Computed values

Within r²SCAN, Pd3Ca2Sb (space group R-3m) is found to have a principal component of the electric field gradient at the calcium site of -0.61 ×10²¹ V/m², an EFG asymmetry parameter η at the Ca site of 0.00, a magnitude of e²qQ/h at the Ca site of 0.601 MHz, a highest NQR transition frequency for Ca of 0.129 MHz, a principal component of the electric field gradient at the palladium site of -7.24 ×10²¹ V/m² and an EFG asymmetry parameter η at the Pd site of 0.01.
Pd9ScY2 (space group P4/mmm) was studied in r²SCAN, where its elastic constant C11 equals 197 GPa, its elastic constant C12 equals 119 GPa, its elastic constant C13 equals 117 GPa, its elastic constant C33 equals 196 GPa, its elastic constant C44 equals 75.1 GPa and its elastic constant C66 equals 74.4 GPa.
Within r2SCAN+rVV10 shifted to the HSE06 gap, Rb2MgAt4 (space group I4/mmm) is found to have a n(0) of 1.98, a high-frequency dielectric constant of 3.93, a refractive index at 589 nm of 2.08, a Δn(λ → ∞) of 0.002, a birefringence Δn at 589 nm of 0.001 and an Abbe value of 12.
Within r2SCAN+U, a random mixed crystal of NiSb1.5Ta0.5O6 (space group P4_2/mnm) is found to have a mean atomic volume of 11 A^3/atom.
CuRh8Y3 (space group R3m) was studied in r²SCAN, where its Y 4d PDOS at E_F (states/eV/Y atom) equals 0.21, its Rh 4d PDOS at E_F (states/eV/Rh atom) equals 0.80 and its Cu 3d PDOS at E_F (states/eV/Cu atom) equals 0.12.
HfIn4Te4 (space group R-3) was studied in r2SCAN+rVV10, where its mean atoms-in-molecules (AIM) basin volume for In equals 27.7 Å3, its mean atoms-in-molecules (AIM) basin volume for Hf equals 15.2 Å3 and its mean atoms-in-molecules (AIM) basin volume for Te equals 38.5 Å3.
Within HSE06 + spin-orbit coupling, β-lanthanum disulfide is found to have an intrinsic Seebeck coefficient at 900 K of -234 μV K⁻¹.
PdSbO4 (space group P2/c) was studied in HSE06, where its largest unsigned sphere-projected magnetic moment among palladium sites equals 0.60 Bohr magnetons.